When TaNbB4 in Immm, orthorhombic is calculated with SevenNet-l3i5 (machine-learned potential), the volume of the unit cell is 111.8 Å³ and the number of formula units Z is 2.
We ran DFT-HSE06 on MgCrTeO6 in P312, trigonal and found that its volume of the unit cell is 97.16 Å³ and its number of atoms in the cell is 9.
When Pb2WO5 in Pnma is calculated with DFT-PBEsol, the volume of the unit cell (Z = 4) is 453.2 Å³.
We ran DFT-r2SCAN on CaHg2P2 in P-3m1, trigonal and found that its volume of the unit cell (5 atoms) is 114.0 Å³ and its volume per atom is 22.81 Å³.
We ran DFT-r2SCAN on CoGa6O in R-3m and found that its volume of the unit cell (hexagonal axes, 24 atoms) is 433.7 Å³.
We ran DFT-PBEsol on RhZn2Al6 in P-62m, hexagonal and found that its volume of the unit cell (9 atoms) is 138.2 Å³.
When AlB7P8 in Pmm2, orthorhombic is calculated with r²SCAN+D3(BJ), the volume of the unit cell (Z = 1) is 273.7 Å³.
We ran DFT-r2SCAN on Ho3Pt2 in C2/m, monoclinic and found that its volume of the unit cell is 479.0 Å³ and its number of formula units Z is 4.
We ran DFT-r2SCAN on Hf4AlC3 in P63/mmc and found that its volume of the unit cell is 233.1 Å³ and its number of atoms in the cell is 16.
When Sr2ZrSnO6 in Amm2, orthorhombic is calculated with MACE-MPA-0+D3(BJ) (machine-learned potential), the volume of the unit cell is 281.5 Å³ and the number of atoms in the cell is 20.
When ordered Ba0.5Ca0.5TiO3 in P4/mmm, tetragonal is calculated with PET-MAD-S 1.6 (machine-learned potential), the volume of the unit cell (10 atoms) is 120.6 Å³.
When Pd5Cd in C2/m, monoclinic is calculated with DFT-r2SCAN, the volume of the unit cell (Z = 4) is 373.2 Å³.
We ran DFT-PBEsol on Fe8CoNi3 in C2/m, monoclinic and found that its volume of the unit cell (24 atoms) is 266.3 Å³.
When Ac4FeAl3O12 in Im-3m, cubic is calculated with DFT-r2SCAN, the volume of the unit cell (40 atoms) is 471.6 Å³.
When AlGaSb2 in C222, orthorhombic is calculated with PET-OMat-S (machine-learned potential), the volume of the unit cell is 192.0 Å³ and the number of formula units Z is 2.
When Tl2Nb2O7 in Imma, orthorhombic is calculated with DFT-HSE06, the volume of the unit cell (Z = 4) is 596.6 Å³.
We ran DFT-PBEsol on ZrVN2 in P3m1 and found that its volume of the unit cell (12 atoms) is 121.3 Å³.
We ran DFT-r2SCAN on SrAl3 in Cmcm, orthorhombic and found that its volume of the unit cell (Z = 4) is 383.0 Å³.
We ran r²SCAN+rVV10 on Ba5VN5 in C2/m, monoclinic and found that its volume of the unit cell is 1095 Å³ and its number of formula units Z is 4.
When Hg8Zn4Se6TeS5 in Cm is calculated with PET-MAD-S 1.6 (machine-learned potential), the volume of the unit cell is 1260 Å³, the number of atoms in the cell is 48 and the volume per atom is 26.25 Å³.
We ran DFT-r2SCAN on VNiC in P-62m, hexagonal and found that its volume of the unit cell (Z = 3) is 80.82 Å³ and its volume per atom is 8.980 Å³.
We ran BLYP on AlB2N2As in P3m1 and found that its volume of the unit cell (6 atoms) is 63.53 Å³ and its volume per atom is 10.59 Å³.
When YNiSb in F-43m is calculated with DFT-PBEsol, the volume of the unit cell (12 atoms) is 246.5 Å³ and the volume per atom is 20.54 Å³.
When CuHgSBr in Pmc2_1, orthorhombic is calculated with r²SCAN+D4, the volume of the unit cell (16 atoms) is 377.1 Å³.
We ran DFT (LDA) on perovskite KMgF3 and found that its volume of the unit cell (Z = 1) is 59.95 Å³.
When SiO2 in Ima2, orthorhombic is calculated with rigid-ion Morse (force field) (remark: doubtful: it relaxed to a cell whose proportions differ from the given one's by over 8%), the volume of the unit cell is 454.8 Å³, the number of atoms in the cell is 24 and the volume per atom is 18.95 Å³.
We ran r²SCAN+U on Ni2VO4 in Cmmm, orthorhombic and found that its volume of the unit cell is 145.2 Å³, its number of formula units Z is 2 and its volume per atom is 10.37 Å³.
When KSb in P2_1/c, monoclinic is calculated with optB88-vdW, the volume of the unit cell is 605.0 Å³, the number of atoms in the cell is 16 and the volume per atom is 37.81 Å³.
We ran DFT (LDA) on ZrIrPtAu in Pmmm and found that its volume of the unit cell (Z = 1) is 63.82 Å³.
When Sr3Ca2YTe6 in C2/m is calculated with r²SCAN+rVV10, the volume of the unit cell is 805.4 Å³ and the number of atoms in the cell is 24.
When Ti3MoIr2 in Cmmm, orthorhombic is calculated with r²SCAN+SOC, the volume of the unit cell (Z = 2) is 179.5 Å³ and the volume per atom is 14.96 Å³.
When IrCo2AgAl4 in R-3m is calculated with HISS (remark: doubtful: the cells may be in different spin or electronic states, so their differences needn't come from the stated change), the volume of the unit cell (hexagonal axes, 24 atoms) is 307.3 Å³.